Simulation summary

In$_{x}$Al$_{1-x}$Sb (x = 0.4375)/InAs$_{1-x}$Sb$_{x}$ (x = 0.5) heterojunction, (001) orientation, at the in-plane lattice constant of In$_{0.625}$Ga$_{0.375}$Sb
functional: HSE06 with spin–orbit coupling
remark: a layer has next to no gap
conduction band step from In$_{0.4375}$Al$_{0.5625}$Sb to InAs$_{0.5}$Sb$_{0.5}$: -1.029 eV
valence band step from InAs$_{0.5}$Sb$_{0.5}$ to In$_{0.4375}$Al$_{0.5625}$Sb: -0.021 eV
calculated E$_{g}$(In$_{0.4375}$Al$_{0.5625}$Sb): 1.043 eV
calculated E$_{g}$(InAs$_{0.5}$Sb$_{0.5}$): -0.008 eV

AlAs$_{1-x}$Sb$_{x}$ (x = 0.3125)/AlAs heterojunction, (001) orientation, at the in-plane lattice constant of AlAs$_{0.6875}$Sb$_{0.3125}$
functional: HSE06 with spin–orbit coupling
conduction band step from AlAs$_{0.6875}$Sb$_{0.3125}$ to AlAs: -0.192 eV
valence band step from AlAs to AlAs$_{0.6875}$Sb$_{0.3125}$: 0.334 eV
calculated E$_{g}$(AlAs$_{0.6875}$Sb$_{0.3125}$): 1.599 eV
calculated E$_{g}$(AlAs): 1.741 eV